Simulation summary

Within MGGAC, Sb2Sc3Se (space group Immm) is found to have a DOS near E_F (about ±0.2 eV) of 0.355 states/eV per atom.

Within r²SCANh, Ba8HfO48Sr8Ti15 (space group I4mm) is found to have a magnetic moment per atom of 0.00 μB/atom.

AlGa2Rh (space group Cmcm) was studied in r²SCAN, where its reflectance at 450 nm equals 49 %, its reflectance at 550 nm equals 53 %, its reflectance at 633 nm equals 50 % and its reflectance at 650 nm equals 49 %.

Bi2Ti5 (space group C2/m) was studied in r²SCAN, where its largest magnetic moment from the spin density integrated over an atomic sphere equals 1.02 Bohr magnetons.

Within r²SCAN, InP3Si (space group Pnma) is found to have an avg. on-site spring constant k of In of 95 N/m, an avg. on-site spring constant k of Si of 231 N/m and an avg. on-site spring constant k of P of 185 N/m.

Within r²SCAN, a neutral vacancy on the Be sublattice in bromellite (BeO) (Be-rich) is found to have a formation energy without structural relaxation of 10.10 eV and a change in net magnetic moment of 2 Bohr magnetons.

RbZnBr3 (space group Cmc21) was studied in HSE06, where its computed E_gap equals 4.81 eV.

HfS5Sc2 (space group C2/m) (temperature: 300) was studied in Boltzmann equation in r²SCAN+rVV10, where its average lattice thermal conductivity at 300 K from the Boltzmann transport equation with r2SCAN equals 6.31 W/m·K, its κ_lat along the lowest-conductivity axis (T = 300 K, r2SCAN+rVV10) equals 3.31 W/m·K, its lattice thermal conductivity anisotropy κ_max/κ_min at 300 K (dispersion-corrected r2SCAN) equals 2.9, its mean relative phonon linewidth at 300 K (dispersion-corrected r2SCAN) equals 1.9 % and its relative coherence contribution to the lattice thermal conductivity at 300 K (BTE, r2SCAN) equals 3.00 %.